DFT results

r2SCAN+rVV10 gives hexagonal BaSnAsO [P6_3mc, No. 186] a mean Bader basin volume (Ba) of 27.6 Å³, a mean Bader basin volume (Sn) of 24.9 Å³, a mean Bader basin volume (As) of 33.3 Å³ and a mean Bader basin volume (O) of 18.8 Å³.
r2SCAN predicts that monoclinic KCrSnS4 [Pm, No. 6] has a mean Bader basin volume (K) of 21.8 Å³, a mean Bader basin volume (Cr) of 9.9 Å³, a mean Bader basin volume (Sn) of 14.3 Å³ and a mean Bader basin volume (S) of 28.9 Å³.
r2SCAN+U predicts that monoclinic Sr5Ca3MnFe7O24 [Cm, No. 8] has a mean Bader basin volume (Sr) of 14.8 Å³, a mean Bader basin volume (Ca) of 11.6 Å³, a mean Bader basin volume (Mn) of 6.7 Å³, a mean Bader basin volume (Fe) of 6.6 Å³ and a mean Bader basin volume (O) of 11.8 Å³.
r2SCAN predicts that monoclinic LaAs2P3 [P2_1/m, No. 11] has a mean Bader basin volume (La) of 22.0 Å³, a mean Bader basin volume (As) of 25.4 Å³ and a mean Bader basin volume (P) of 20.7 Å³.
r2SCAN gives orthorhombic Ca5Bi6O8Cl12 [Immm, No. 71] a mean Bader basin volume (Ca) of 13.0 Å³, a mean Bader basin volume (Bi) of 19.7 Å³, a mean Bader basin volume (O) of 12.7 Å³ and a mean Bader basin volume (Cl) of 31.9 Å³.
r2SCAN predicts that GdBCO (Ba2GdCu3O7) has a mean Bader basin volume (Ba) of 21.8 Å³, a mean Bader basin volume (Gd) of 13.6 Å³, a mean Bader basin volume (Cu) of 10.5 Å³ and a mean Bader basin volume (O) of 12.1 Å³.
r2SCAN+rVV10 predicts that tetragonal La8Sb5Te [I-4, No. 82] has a mean Bader basin volume (La) of 25.7 Å³, a mean Bader basin volume (Sb) of 41.0 Å³ and a mean Bader basin volume (Te) of 40.0 Å³.
r2SCAN gives monoclinic Sc2V4Zn3C3 [C2/c, No. 15] a mean Bader basin volume (Sc) of 10.7 Å³, a mean Bader basin volume (V) of 10.1 Å³, a mean Bader basin volume (Zn) of 18.9 Å³ and a mean Bader basin volume (C) of 12.1 Å³.
r2SCAN gives CaIn2Ge2 [P-3m1] a mean Bader basin volume (Ca) of 15.0 Å³, a mean Bader basin volume (In) of 24.4 Å³ and a mean Bader basin volume (Ge) of 30.7 Å³.
r2SCAN+rVV10 gives rhombohedral Na2CaGeCl6 [R3, No. 146] a mean Bader basin volume (Na) of 9.2 Å³, a mean Bader basin volume (Ca) of 13.2 Å³, a mean Bader basin volume (Ge) of 16.6 Å³ and a mean Bader basin volume (Cl) of 33.5 Å³.
r2SCAN+rVV10 predicts that orthorhombic Ca2SbF [Cmce, No. 64] has a mean Bader basin volume (Ca) of 14.4 Å³, a mean Bader basin volume (Sb) of 54.1 Å³ and a mean Bader basin volume (F) of 16.2 Å³.
r2SCAN+U gives NaCaCeBr6 [P-31c] a mean Bader basin volume (Na) of 10.6 Å³, a mean Bader basin volume (Ca) of 13.8 Å³, a mean Bader basin volume (Ce) of 21.0 Å³ and a mean Bader basin volume (Br) of 43.3 Å³.
r2SCAN gives monoclinic Sr2LuNbO6 [P2_1/c, No. 14] a mean Bader basin volume (Sr) of 16.4 Å³, a mean Bader basin volume (Lu) of 11.5 Å³, a mean Bader basin volume (Nb) of 8.8 Å³ and a mean Bader basin volume (O) of 14.1 Å³.
r2SCAN+rVV10 predicts that KLiUSe3 [P21/m] has a mean Bader basin volume (K) of 22.0 Å³, a mean Bader basin volume (Li) of 3.5 Å³, a mean Bader basin volume (U) of 21.0 Å³ and a mean Bader basin volume (Se) of 39.5 Å³.
r2SCAN+rVV10 gives La3SiN [Pnma] a mean Bader basin volume (La) of 24.4 Å³, a mean Bader basin volume (Si) of 36.6 Å³ and a mean Bader basin volume (N) of 14.9 Å³.
r2SCAN gives BaPtO3 [C2/m] a mean Bader basin volume (Ba) of 23.8 Å³, a mean Bader basin volume (Pt) of 13.0 Å³ and a mean Bader basin volume (O) of 13.4 Å³.
r2SCAN+rVV10 gives monoclinic Rb2TcI4Br2 [C2/m, No. 12] a mean Bader basin volume (Rb) of 29.0 Å³, a mean Bader basin volume (Tc) of 15.2 Å³, a mean Bader basin volume (I) of 46.1 Å³ and a mean Bader basin volume (Br) of 36.4 Å³.
r2SCAN gives tetragonal Li2Pd2Cd2InSn [P-4m2, No. 115] a mean Bader basin volume (Li) of 3.5 Å³, a mean Bader basin volume (Pd) of 21.6 Å³, a mean Bader basin volume (Cd) of 20.5 Å³, a mean Bader basin volume (In) of 22.8 Å³ and a mean Bader basin volume (Sn) of 24.5 Å³.
r2SCAN gives hexagonal LaRh2Al9 [P6/mmm, No. 191] a mean Bader basin volume (La) of 26.1 Å³, a mean Bader basin volume (Rh) of 38.5 Å³ and a mean Bader basin volume (Al) of 13.1 Å³.
r2SCAN+rVV10 predicts that orthorhombic KHgI3·H2O [Pna2_1, No. 33] has a mean Bader basin volume (K) of 22.4 Å³, a mean Bader basin volume (Hg) of 27.4 Å³, a mean Bader basin volume (O) of 19.8 Å³, a mean Bader basin volume (H) of 2.8 Å³ and a mean Bader basin volume (I) of 50.0 Å³.
r2SCAN+rVV10 predicts that monoclinic LiTl2SnBr6 [P2_1/c, No. 14] has a mean Bader basin volume (Li) of 3.9 Å³, a mean Bader basin volume (Tl) of 31.2 Å³, a mean Bader basin volume (Sn) of 18.2 Å³ and a mean Bader basin volume (Br) of 36.0 Å³.
r2SCAN gives tetragonal Cu5Ga2Al [I4/mmm, No. 139] a mean Bader basin volume (Cu) of 13.3 Å³, a mean Bader basin volume (Ga) of 13.4 Å³ and a mean Bader basin volume (Al) of 7.7 Å³.
r2SCAN predicts that tetragonal TbPd2Si2 [I4/mmm, No. 139] has a mean Bader basin volume (Tb) of 16.6 Å³, a mean Bader basin volume (Pd) of 18.7 Å³ and a mean Bader basin volume (Si) of 15.5 Å³.
r2SCAN gives cubic LaMgAuGa [F-43m, No. 216] a mean Bader basin volume (La) of 21.7 Å³, a mean Bader basin volume (Mg) of 7.6 Å³, a mean Bader basin volume (Au) of 32.9 Å³ and a mean Bader basin volume (Ga) of 28.9 Å³.
r2SCAN gives monoclinic La6CO2N3 [C2/m, No. 12] a mean Bader basin volume (La) of 20.4 Å³, a mean Bader basin volume (C) of 19.4 Å³, a mean Bader basin volume (O) of 15.0 Å³ and a mean Bader basin volume (N) of 16.7 Å³.
r2SCAN predicts that tetragonal LaZn4Ga3 [P4/mmm, No. 123] has a mean Bader basin volume (La) of 22.8 Å³, a mean Bader basin volume (Zn) of 16.8 Å³ and a mean Bader basin volume (Ga) of 19.4 Å³.
r2SCAN predicts that tetragonal Y2MgRh4Ge3 [P-4m2, No. 115] has a mean Bader basin volume (Y) of 15.5 Å³, a mean Bader basin volume (Mg) of 5.7 Å³, a mean Bader basin volume (Rh) of 22.1 Å³ and a mean Bader basin volume (Ge) of 17.5 Å³.
r2SCAN predicts that Ca2Ag6Al3 [R-3c] has a mean Bader basin volume (Ca) of 14.8 Å³, a mean Bader basin volume (Ag) of 25.8 Å³ and a mean Bader basin volume (Al) of 12.4 Å³.
r2SCAN+U gives monoclinic CrNbO4 [C2/m, No. 12] a mean Bader basin volume (Cr) of 7.6 Å³, a mean Bader basin volume (Nb) of 9.9 Å³ and a mean Bader basin volume (O) of 13.9 Å³.
r2SCAN predicts that Mg2Ir2Zn [Immm] has a mean Bader basin volume (Mg) of 6.0 Å³, a mean Bader basin volume (Ir) of 28.9 Å³ and a mean Bader basin volume (Zn) of 14.7 Å³.
r2SCAN+rVV10 predicts that C16H12Cl2O2 [P-1] has a mean Bader basin volume (C) of 9.1 Å³, a mean Bader basin volume (H) of 6.1 Å³, a mean Bader basin volume (O) of 16.7 Å³ and a mean Bader basin volume (Cl) of 28.5 Å³.
r2SCAN+rVV10 gives rhombohedral InGeTe [R-3m, No. 166] a mean Bader basin volume (In) of 24.8 Å³, a mean Bader basin volume (Ge) of 26.3 Å³ and a mean Bader basin volume (Te) of 42.1 Å³.